Simulation summary

Within r²SCAN, tetragonal Cr2NiIr5 in I4/mmm, tetragonal is found to have a magnetic moment of 0.37 μB/atom.
KCdAsO4 in R-3 was studied in r²SCAN, where its bulk over shear modulus equals 2.69, its longitudinal sound speed equals 4.69 km/s, its transverse sound speed equals 2.34 km/s, its mean sound speed equals 2.62 km/s, its Debye temperature equals 303 K and its minimum lattice thermal conductivity equals 0.79 W/(m K).
Within r2SCAN + SOC, holes in Cu2HgSnTe2Se2 in C2 (remark: The undoped crystal's own electrons and holes change the coefficient by 10 μV/K or more up to 10¹⁹ per cm³ at 300 K, up to 10²⁰ at 600 K and up to 10²⁰ at 900 K, and the second set's often at heavier doping and lower temperature too. Those values, of which some even have their sign reversed, hang on the overlap, and on giving electrons and holes the same relaxation time. r2SCAN can close a real gap. HSE06 gives these bands a gap of 0.27 eV) is found to have a highest power factor over relaxation time (300 K) of 8.3 ×10¹⁰ W/(m K² s), a highest power factor over relaxation time (600 K) of 28 ×10¹⁰ W/(m K² s) and a highest power factor over relaxation time (900 K) of 49 ×10¹⁰ W/(m K² s).
Within r2SCAN+rVV10 with HSE06 band edges, P_Se in orthorhombic GeAsSe in Pnna, orthorhombic (under the most favorable growth conditions for the defect) is found to have a formation energy with Fermi level in mid gap of 0.99 eV.
tetragonal Zr2N in I41/amd, tetragonal (biaxial ε∥ = +4.5%, (001) plane) was studied in rev-vdW-DF2, where its lowest optical phonon at the zone centre (negative if imaginary) equals 159.8 cm⁻¹.
hexagonal Lu2Co12P7 in P-6, hexagonal was studied in r²SCAN, where its nearest neighbours (Co–P) equals 2.11 Å and its nearest neighbours (Lu–P) equals 2.77 Å.
Within r²SCAN, V_O^0 in tetragonal SrRuO4 in I41/a, tetragonal (O-rich) is found to have a unrelaxed formation energy of 3.01 eV and a change of net moment of 0.0 μB.
Within r²SCAN, monoclinic CsRb2GaO3 in C2/m, monoclinic is found to have an electron mass (at 2° from [101]) of 0.37 m_e, an electron mass (along b) of 0.38 m_e and an electron mass (at 3° from [10−1]) of 0.43 m_e.
RuAl5 in P-62m was studied in r²SCAN, where its resistivity times mean free path along worst axis equals 18.2 ×10⁻¹⁶ Ω m².
S_i in monoclinic ordered AgTe0.5S1.5 in Cc, monoclinic was studied in HSE06, where its transition level above valence band (+1/0) equals 0.58 eV, its transition level below conduction band (+1/0) equals 1.69 eV, its transition level above valence band (0/-1) equals 1.72 eV, its transition level below conduction band (0/-1) equals 0.55 eV, its transition level above valence band (-1/-2) equals 2.16 eV and its transition level below conduction band (-1/-2) equals 0.11 eV.
warwickite-type MgScO(BO3) was studied in r²SCAN, where its bulk modulus equals 145 GPa.
tetragonal Ca2Sb in P4/nmm, tetragonal was studied in r2SCAN+rVV10, where its plasma frequency equals 1.27 eV, its rms Fermi velocity equals 4.00 ×10⁵ m/s, its resistivity times mean free path equals 128 ×10⁻¹⁶ Ω m², its lowest plasma frequency equals 1.15 eV, its highest plasma frequency equals 1.47 eV and its resistivity times mean free path along best axis equals 107 ×10⁻¹⁶ Ω m².
orthorhombic calcium indate (CaIn2O4) in Pnma, orthorhombic was studied in r²SCAN, where its electron effective mass equals 0.29 m_e.
trigonal MgAlIO6 in P-31c, trigonal was studied in r²SCAN, where its mean Bader basin volume (Mg) equals 5.1 Å³, its mean Bader basin volume (Al) equals 3.1 Å³, its mean Bader basin volume (I) equals 8.2 Å³ and its mean Bader basin volume (O) equals 13.1 Å³.
monoclinic BaAg2GeSe2S2 in C2, monoclinic was studied in r2SCAN+rVV10, where its mean on site force constant (Ag) equals 51 N/m, its mean on site force constant (Ba) equals 61 N/m, its mean on site force constant (Ge) equals 238 N/m, its mean on site force constant (Se) equals 114 N/m and its mean on site force constant (S) equals 119 N/m.
Cl on O's site in akimotoite (MgSiO3) in R-3 was studied in r2SCAN with HSE06 band edges (remark: further charges may be stable), where its unpaired electrons (charge +1) equals 0.00 and its unpaired electrons (charge 0) equals 1.